orthorhombic Nb5PbTa3 (space group Imm2) by HSE06 -> cell volume V 335.7 Å³, number of formula units Z 2
orthorhombic CGe2PbSi2 (space group Imm2) by optB88-vdW -> cell volume V (Z = 2) 269.3 Å³
orthorhombic AgIr2La2 (space group Immm) by PBEsol -> cell volume V 219.1 Å³, number of formula units Z 2
Sr3Be2O5 (space group P21/c) by r2SCAN -> cell volume V (Z = 2) 278.2 Å³
Mg2SnZnO4 (space group P2/m) by SCAN -> cell volume V (8 atoms) 90.40 Å³, volume per atom 11.30 Å³
triclinic As4Br2Cl4F7K3O (space group P1) by HSE06 -> cell volume V (Z = 1) 543.5 Å³
KAg2BN2 (space group I4/mmm) by PBEsol -> cell volume V 175.4 Å³, number of formula units Z 2
rhombohedral Hf4N5Zr (space group R-3m) by PBEsol -> cell volume V (hexagonal axes) 342.5 Å³, number of formula units Z 3
orthorhombic AuCuZn2 (space group Pmmn) by PET-OMat-S (machine-learned potential) -> cell volume V 116.9 Å³, number of formula units Z 2
monoclinic Fe3Zn4 (space group C2/m) by MACE-MPA-0 (machine-learned potential) (remark: doubtful: it relaxed to a cell whose proportions differ from the given one's by over 8%) -> cell volume V (14 atoms) 180.5 Å³
cubic SiTi (space group Fm-3m) by PBE -> cell volume V 132.3 Å³, number of formula units Z 4
Ni4GeSi (space group Pmn21) by PBEsol -> cell volume V 132.5 Å³, number of formula units Z 2